Computed values

Compound, Symmetry, Theory, Result, experiment
LaFeIn2, Cmcm, r2SCAN meta-GGA, largest spin moment within a sphere 2.88 μB, -
FePO4·2H2O, P21/c, r²SCAN+U, largest spin moment within a sphere 4.06 μB; mean spin splitting in the top 1 eV of filled states 0.016 eV; mean spin splitting in the bottom 1 eV of empty states 0.002 eV; best other order less best altermagnet 0.2 meV per magnetic atom, -
C8H24Cu5N34, "P-1, no. 2", r²SCAN+rVV10, largest spin moment within a sphere 0.58 μB, -
BaAlRuO6, P312, r2SCAN meta-GGA, largest spin moment within a sphere 0.52 μB, -
Fe1 Pt2 Sc1, "P4/mmm, no. 123", r2SCAN meta-GGA, largest spin moment within a sphere 3.05 μB, -
B2 Fe1 Ti2, "P4/mbm, no. 127", r2SCAN meta-GGA, largest spin moment within a sphere 0.85 μB; best other order less best altermagnet -0.7 meV per magnetic atom, -
Cm2MoN4, "Fddd, no. 70", r2SCAN meta-GGA, largest spin moment within a sphere 6.37 μB; best other order less best altermagnet -5.1 meV per magnetic atom, -
At6 Cs2 Li1 Yb1, "Fm-3m, no. 225", r²SCAN+rVV10, largest spin moment within a sphere 0.53 μB, -
Na3 Te6 U1 Y2, "C2/m, no. 12", r²SCAN+rVV10, largest spin moment within a sphere 2.80 μB, -
Tl3BiPu2Te6, C2/m, r²SCAN+rVV10, largest spin moment within a sphere 4.98 μB, -
FeNbMoO6, P42nm, r²SCAN+U, largest spin moment within a sphere 3.41 μB; best other order less best altermagnet -12 meV per magnetic atom, -
Cr3 N1 Pd1, "P-4m2, no. 115", r2SCAN meta-GGA, largest spin moment within a sphere 2.60 μB, -
manganese aluminum, "Pmma, no. 51", r2SCAN meta-GGA, largest spin moment within a sphere 3.27 μB; best other order less best altermagnet -76 meV per magnetic atom, "MnAl (τ, P4/mmm): ordered moment 1.94 μB (for Mn)"
Al1 Fe2 Ga1 Ru4, "P4/mmm, no. 123", r2SCAN meta-GGA, largest spin moment within a sphere 3.15 μB, -
Ba1 Ce1 Li1 O3, "Cmcm, no. 63", r²SCAN+U, largest spin moment within a sphere 0.92 μB; best other order less best altermagnet -1.2 meV per magnetic atom, -
C5H11MnNO6, "Cc, no. 9", r²SCAN+U+rVV10, largest spin moment within a sphere 4.27 μB; mean spin splitting in the top 1 eV of filled states 0.004 eV; mean spin splitting in the bottom 1 eV of empty states 0.020 eV; best other order less best altermagnet 1.1 meV per magnetic atom, -